1. Heusler LiRhGa2: DFT (PBE) theoretical density 7.38 g cm⁻³, energy above the lowest-energy combination of other phases -42 meV/atom, E_coh per atom 3.69 eV/atom, N(EF) 0.41 per eV per atom
2. BeMn4S5 in P3m1: DFT (r2SCAN) E_form -1.08 eV/atom
3. rutile MgF2 in P42/mnm, at 9 GPa: DFT (PBEsol) computed Eg^dir 7.429 eV [experiment: MgF2 (P42/mnm) at ambient pressure: band gap = 12.0 eV]
4. hexagonal diamond Si in P63/mmc: modified Tersoff (force field) frequency of the lowest Γ-point optical mode (negative values denote imaginary frequencies) 184.1 cm-1